Computed values

InAlPAs (R3m) by LDA → volume of the unit cell (hexagonal axes) 281.1 Å³, number of atoms in the cell 12
intermetallic LiNbOsSn (F-43m, no. 216) by PET-MAD-S 1.6 (machine-learned potential) → volume of the unit cell (16 atoms) 255.4 Å³, volume per atom 15.96 Å³
TaO2Cl (Cmcm, no. 63) by r²SCAN+rVV10 → volume of the unit cell 252.3 Å³, number of atoms in the cell 16
intermetallic Ca2Co3Pt (R-3m, no. 166) by MACE-MPA-0 (machine-learned potential) → volume of the unit cell (hexagonal axes, 18 atoms) 297.5 Å³
Au3O4 (gold oxide) (P21/c, no. 14) by PBEsol → volume of the unit cell (14 atoms) 193.5 Å³
intermetallic MnFeCo2 (P4mm, no. 99) by MEAM (force field) → volume of the unit cell (Z = 1) 46.01 Å³, volume per atom 11.50 Å³
Li4NiRhO6 (lithium nickel rhodium oxide) (C2, no. 5) by r²SCAN+U → volume of the unit cell 202.3 Å³, number of formula units Z 2
Zn2Mg2Cd4Se3Te5 (Pm, no. 6) by PBEsol → volume of the unit cell (16 atoms) 478.8 Å³, volume per atom 29.93 Å³
LiMg2Hg (Fm-3m) by PBE → volume of the unit cell (16 atoms) 312.5 Å³
MnNa2GeO5 (P4/nmm, no. 129) by PBE+U → volume of the unit cell (Z = 2) 230.6 Å³
Ga2AlAs3 (gallium aluminum arsenide) (Cm, no. 8) by GFN1-xTB (tight binding) → volume of the unit cell (Z = 4) 556.5 Å³
IrCoCuAl3 (P4mm) by AM05 → volume of the unit cell (Z = 1) 75.05 Å³